Simulation summary

vdW-DF2 gives bcc metallic lithium a unit cell volume (2 atoms) of 39.06 Å³. GFN1-xTB (tight binding) gives Ga3Al4P4As3 (R3m) a conventional cell volume (hexagonal axes, Z = 3) of 925.9 Å³ and a volume per atom of 22.05 Å³. PET-OMat-S (machine-learned potential) gives LiMgLa2Rh2Si4 (C222) a volume of the conventional unit cell of 369.1 Å³ and a number of atoms in the cell of 20. r2SCAN predicts that Lu2Ni4SiP3 (P4mm) has a cell volume (10 atoms) of 136.1 Å³. LDA predicts that chalcopyrite magnesium germanium arsenide has a conventional cell volume of 392.3 Å³ and a number of atoms in the cell of 16. r²SCAN+U predicts that Mn7SnO12 (Pa-3) has a volume of the conventional unit cell (Z = 4) of 886.4 Å³. PBE gives HfGeSi4N8 (Pm) a volume of the conventional unit cell (14 atoms) of 167.8 Å³ and a volume per atom of 11.99 Å³. r²SCAN+U gives BaLaFeTiO6 (F-43m) a cell volume (Z = 4) of 498.8 Å³. HSE06 gives cubic perovskite strontium ferrate(IV) (Pm-3m) a unit cell volume (Z = 1) of 56.39 Å³ and a volume per atom of 11.28 Å³. HSE06 predicts that YAgNi intermetallic (Imma) (remark: doubtful: it relaxed to a cell whose proportions differ from the given one's by over 8%) has a unit cell volume (Z = 4) of 222.9 Å³ and a volume per atom of 18.57 Å³. HSE06 gives LuMoO4F (P2_1/c) a unit cell volume of 379.7 Å³, a number of formula units Z of 4 and a volume per atom of 13.56 Å³. r2SCAN predicts that AgBi(SeO4)2 (I-4) has a volume of the conventional unit cell (Z = 2) of 307.9 Å³. MACE-MPA-0 (machine-learned potential) gives Hg2STe (R3m) a volume of the conventional unit cell (hexagonal axes) of 386.9 Å³ and a number of atoms in the cell of 12. PBEsol predicts that Sc5Pb3 intermetallic (P6_3/mcm) has a cell volume (Z = 2) of 377.0 Å³. rVV10 gives Ti2SSeTe2 (Pm) a unit cell volume of 148.2 Å³ and a number of formula units Z of 1. r2SCAN predicts that Hg4Tl2In intermetallic (R-3m) has a unit cell volume (hexagonal axes) of 587.4 Å³, a number of formula units Z of 3 and a volume per atom of 27.97 Å³. HSE06 predicts that double perovskite barium indium tantalate has a volume of the conventional unit cell (40 atoms) of 569.6 Å³. SevenNet-l3i5 (machine-learned potential) gives Ti3Ni4Ge2Si2 (Immm) a cell volume of 297.2 Å³ and a number of formula units Z of 2. r2SCAN predicts that strontium copper rhenium oxide (Sr2CuReO6) (P2_1/c) has a volume of the unit cell of 253.0 Å³ and a number of atoms in the cell of 20. r2SCAN predicts that Ti5Co2Zn4 intermetallic (I4/mmm) has a volume of the conventional unit cell of 320.5 Å³ and a number of formula units Z of 2. r2SCAN predicts that MnAl5 intermetallic (Pmma) has a unit-cell volume (12 atoms) of 183.7 Å³. PET-OMat-S (machine-learned potential) predicts that TaSiC2 (R3m) has a conventional cell volume (hexagonal axes) of 148.9 Å³ and a number of formula units Z of 3. PBE predicts that wurtzite GaN (P63mc) has a unit cell volume of 47.62 Å³ and a number of formula units Z of 2. HSE06 predicts that calcium hafnate (R3c) has a unit cell volume (hexagonal axes) of 391.2 Å³ and a number of formula units Z of 6. r²SCAN+rVV10 gives CdAsP (Pna2_1) a unit cell volume (Z = 4) of 299.0 Å³ and a volume per atom of 24.92 Å³. r²SCAN+rVV10 gives TaTeSe (P21/m) a unit cell volume of 150.1 Å³ and a number of atoms in the cell of 6. PET-MAD-S 1.6 (machine-learned potential) predicts that scheelite-type zirconium orthosilicate has a cell volume of 236.3 Å³ and a number of atoms in the cell of 24. PBEsol predicts that Ti8ZnPt3 intermetallic (C2/m) has a unit-cell volume of 372.4 Å³ and a number of formula units Z of 2. CHGNet 0.3.0 (machine-learned potential) gives β′-CuZn a unit-cell volume of 25.90 Å³, a number of formula units Z of 1 and a volume per atom of 12.95 Å³. PBEsol predicts that Au2CdGeSe3Te (Cm) has a unit cell volume (16 atoms) of 425.3 Å³. r2SCAN gives osmium rhenium oxide (Os2ReO6) (P4_2/mnm) a conventional cell volume of 195.3 Å³, a number of atoms in the cell of 18 and a volume per atom of 10.85 Å³. PBEsol gives MgMoAu2 intermetallic (P4/mmm) a conventional cell volume of 65.27 Å³ and a number of atoms in the cell of 4.